derived from a search for surface states (r2SCAN+rVV10) predicts that chalcopyrite CuBS$_2$ has a surface band gap as a percentage of the bulk gap at the semi-local level of 79 %.